Computed values

- Mg₄RhNi (space group P4/mmm, no. 123): r2SCAN meta-GGA unit cell volume (Z = 1) 100.2 Å³
- LiBiTe₂ (space group P4mm, no. 99): r2SCAN+D4 unit cell volume 123.3 Å³, number of atoms in the cell 4
- NbO(PO4) (space group P212121): r2SCAN meta-GGA conventional cell volume 401.2 Å³, number of atoms in the cell 28
- TaTiC₂ (space group P6̄m2, no. 187): r2SCAN meta-GGA conventional cell volume 50.22 Å³, number of atoms in the cell 4